Within an independent-particle absorption spectrum (r2SCAN, shifted to HSE06's gap), NbOBr₂ (C2/m) (gap: HSE06, wavelength: 589, thickness: 500) is found to have a calculated height of the onset of absorption above the band gap of 0.45 eV, a refractive index at 589 nm of 2.61 and a birefringence at 589 nm of 0.624.